Computed values

Crystal; Symmetry; Theory; Conventional cell volume [Å³]; Number of formula units Z
CsK3I2Br2; I4/mmm; PBE; 747.0; 2